Simulation summary

Task: estimate the r2SCAN+rVV10 result for Ta2Ni10BiSe3 in Amm2.
Answer: net moment 0.00 μB/formula unit

Task: estimate the r2SCAN+rVV10 result for thortveitite-type Cd2V2O7.
Answer: net moment 0.00 μB/formula unit

Q: What does DFT-r2SCAN give for YIn3N4 in Cmc21?
A: The net moment is 0.00 μB/formula unit.

Q: What does DFT-r2SCAN give for CoB in Cmcm?
A: The net moment is 0.00 μB/formula unit.

Q: What does DFT-PBE give for MnCoFeNi5 in P4/mmm (remark: another spin order may be lower)?
A: The net moment is 10.65 μB/formula unit.

Task: estimate the r2SCAN+rVV10 result for monoclinic Na3BS3 in C2/c, monoclinic.
Answer: net moment 0.00 μB/formula unit

Q: What does r2SCAN+U give for tetragonal FeO(SO4) in P4/n, tetragonal?
A: The net moment is 4.00 μB/formula unit.

Q: What does r2SCAN+U give for triclinic Bi28Mo2O47 in P1, triclinic?
A: The net moment is 0.00 μB/formula unit.

Task: estimate the DFT-HSE06 result for orthorhombic PdCl2 in Pnnm, orthorhombic.
Answer: net moment 0.00 μB/formula unit

Task: estimate the DFT-r2SCAN result for cubic RbTaO3 in Fd-3m, cubic.
Answer: net moment 0.00 μB/formula unit

Q: What does r2SCAN0 give for Ni2ZrAl in Fm-3m?
A: The net moment is 1.29 μB/formula unit.

Q: What does DFT-HSE06 give for LiCuZnAl2S5 in C2221?
A: The net moment is 0.00 μB/formula unit.

Q: What does r2SCAN+U give for monoclinic Bi14Mg3Ni5As2O48 in P2, monoclinic (remark: the magnetic order is undecided)?
A: The net moment is 2.00 μB/formula unit.

Q: What does DFT-r2SCAN give for tetragonal Ni6GaAs in P4/mmm, tetragonal (remark: the magnetic order is undecided)?
A: The net moment is 0.46 μB/formula unit.

Task: estimate the DFT-PBE result for tetragonal EuRu2Si2 in I4/mmm, tetragonal.
Answer: net moment 6.89 μB/formula unit

Q: What does r2SCAN+rVV10 give for triclinic Mn2CrSbS6 in P1, triclinic (remark: the magnetic order is undecided)?
A: The net moment is 9.33 μB/formula unit.

Task: estimate the DFT-r2SCAN result for triclinic Ta2O2N in P1, triclinic.
Answer: net moment 0.00 μB/formula unit

Task: estimate the DFT-PBEsol result for cubic Ni4SnSiO8 in F-43m, cubic (remark: another spin order may be lower).
Answer: net moment 8.00 μB/formula unit

Q: What does DFT-PBEsol give for Rb2CrCl4 in I4/mmm?
A: The net moment is 4.00 μB/formula unit.

Q: What does DFT-r2SCAN give for tetragonal MnCo5Ga2 in I4/mmm, tetragonal?
A: The net moment is 10.30 μB/formula unit.

Task: estimate the MGGAC result for tetragonal Ir2Co3 in I4/mmm, tetragonal (remark: another spin order may be lower).
Answer: net moment 7.31 μB/formula unit

Task: estimate the DFT-PBEsol result for cubic Ce3In in Pm-3m, cubic.
Answer: net moment 2.06 μB/formula unit

Task: estimate the DFT-r2SCAN result for Na3Al3Sb4 in I-43d.
Answer: net moment 0.00 μB/formula unit

Q: What does MN15-L give for tetragonal LaCr2SiGeC in P4mm, tetragonal (remark: another spin order may be lower)?
A: The net moment is 4.47 μB/formula unit.

Task: estimate the r2SCAN+rVV10 result for tetragonal Zr4AuIn3 in P4/mmm, tetragonal.
Answer: net moment 0.00 μB/formula unit

Q: What does r2SCAN+U give for orthorhombic KNaBaCu4O8 in Amm2, orthorhombic?
A: The net moment is 0.00 μB/formula unit.

Task: estimate the DFT-r2SCAN result for CaCu5-type GdCo5.
Answer: net moment 0.74 μB/formula unit

Q: What does DFT-PBE give for orthorhombic Na3La2(BO3)3 in Amm2, orthorhombic?
A: The net moment is 0.00 μB/formula unit.

Q: What does DFT-r2SCAN give for orthorhombic Li3NbO3 in Pnma, orthorhombic?
A: The net moment is 0.00 μB/formula unit.

Q: What does DFT-PBE give for rhombohedral BiRuFe2O6 in R3, rhombohedral (remark: another spin order may be lower)?
A: The net moment is 0.99 μB/formula unit.

Q: What does r2SCAN+rVV10 give for trigonal Na7Cd2 in P-3m1, trigonal?
A: The net moment is 0.00 μB/formula unit.

Q: What does r2SCAN+U give for hexagonal NaFeBO3 in P63/m, hexagonal?
A: The net moment is 0.00 μB/formula unit.